With HSE, we obtain for n-type conduction in CsS2Tb [R-3m] a maximum PF/τ at room temperature of 11 ×10¹⁰ W/(m K² s), a maximum PF/τ at 600 K of 30 ×10¹⁰ W/(m K² s) and a maximum PF/τ at 900 K of 55 ×10¹⁰ W/(m K² s). Calculations on hole-type charge carriers in F6ZnZr [Fm-3m] with HSE06+SOC yield a maximum PF/τ at room temperature of 59 ×10¹⁰ W/(m K² s), a maximum PF/τ at 600 K of 93 ×10¹⁰ W/(m K² s) and a maximum PF/τ at 900 K of 110 ×10¹⁰ W/(m K² s). Calculations on n-type conduction in HfO12Sr4Ti3 [Cmmm] with r2SCAN+SOC yield a maximum PF/τ at room temperature of 7.3 ×10¹⁰ W/(m K² s), a maximum PF/τ at 600 K of 17 ×10¹⁰ W/(m K² s) and a maximum PF/τ at 900 K of 36 ×10¹⁰ W/(m K² s). Calculations on hole-type charge carriers in tetragonal OSZr with r2SCAN+SOC yield a maximum PF/τ at room temperature with a Seebeck coefficient of at least 100 μV/K in magnitude of 6.9 ×10¹⁰ W/(m K² s). With r2SCAN+SOC, we obtain for n-type conduction in Ca2O8Zr3 [C2/m] a maximum PF/τ at room temperature of 5.7 ×10¹⁰ W/(m K² s), a maximum PF/τ at 600 K of 17 ×10¹⁰ W/(m K² s) and a maximum PF/τ at 900 K of 31 ×10¹⁰ W/(m K² s). Calculations on hole-type charge carriers in ordered Mg0.5Hg0.5S [P-4m2] with HSE06+SOC yield a maximum PF/τ at room temperature with a Seebeck coefficient of at least 100 μV/K in magnitude of 12 ×10¹⁰ W/(m K² s). Calculations on electrons in Cu2InAlS4 [I-42m] with r2SCAN+SOC (remark: The undoped crystal's own electrons and holes change the coefficient by 10 μV/K or more up to 10¹⁸ per cm³ at 900 K, and the second set's often at heavier doping and lower temperature too. Those values hang on the gap, and on giving electrons and holes the same relaxation time. r2SCAN usually makes a gap too narrow. HSE06 gives these bands a gap of 1.75 eV) yield a maximum PF/τ at room temperature of 1.8 ×10¹⁰ W/(m K² s), a maximum PF/τ at 600 K of 6.4 ×10¹⁰ W/(m K² s) and a maximum PF/τ at 900 K of 16 ×10¹⁰ W/(m K² s). With HSE06+SOC, we obtain for hole-type charge carriers in CrCu2S4 [I-42m] a maximum PF/τ at room temperature of 12 ×10¹⁰ W/(m K² s), a maximum PF/τ at 600 K of 31 ×10¹⁰ W/(m K² s) and a maximum PF/τ at 900 K of 52 ×10¹⁰ W/(m K² s).